Simulation summary

[AMSET without the carriers' screening of phonons (r2SCAN's bands fitted to HSE06's, with spin-orbit coupling)] Ga4GeSb2Se (I-42m): relative contribution of polar optical phonons to hole scattering in the pure crystal at room temperature = 85 %, best-to-worst-axis S²σ ratio at room temperature from AMSET, at the hole concentration that maximises the best-axis S²σ = 1.1, maximum p-type power factor along the best axis at room temperature from AMSET = 20.5 μW/(cm K²), electrical conductivity σ computed with AMSET for 10¹⁹ cm⁻³ hole doping at room temperature = 280 S/cm, hole mobility at p = 10¹⁹ cm⁻³ and 300 K (AMSET) = 175 cm² V⁻¹ s⁻¹